We ran r²SCAN on alpha-MgPd3 (space group I4/mmm) and found that its superconducting temperature at other mu star (0.10) is 0.26 K and its superconducting temperature at other mu star (0.16) is 0.00 K. When In8 Ir1 La2 (space group P4/mmm, No. 123) is calculated with PBEsol with spin–orbit coupling, the superconducting temperature at other mu star (0.10) is 0.26 K and the superconducting temperature at other mu star (0.16) is 0.00 K. When B20 nickel monosilicide (space group P213, No. 198) is calculated with r²SCAN, the superconducting temperature at other mu star (0.10) is 0.00 K and the superconducting temperature at other mu star (0.16) is 0.00 K. We ran r²SCAN on Mg1 Pd1 Sr1 (space group Pnma, No. 62) and found that its superconducting temperature at other mu star (0.10) is 0.00 K and its superconducting temperature at other mu star (0.16) is 0.00 K.